Computed values

With LDA, we obtain for InSbS2 (R3m) a computed smallest direct gap of 0.707 eV.